We ran r²SCAN+U on MoInCa2O6 (P21/c, monoclinic) and found that its mean Bader effective charge Q_B of Ca is 1.60 e, its mean Bader effective charge Q_B of In is 1.96 e, its mean Bader effective charge Q_B of Mo is 2.66 e and its mean Bader effective charge Q_B of O is -1.31 e.